Simulation summary

With r²SCAN, we obtain for Pd2PtZn [P4/mmm] a bare Drude plasma energy of 6.20 eV, a smallest principal Drude plasma energy ħω_p of 6.06 eV, a negative of the ratio of the real to the imaginary part of the permittivity at 633 nm of 0.49, a solar absorptance of an opaque sample of 30 %, a T$_{lum}$ (film thickness 10 nm) of 22 % and a spectral extent of optical hyperbolicity of 0.00 eV.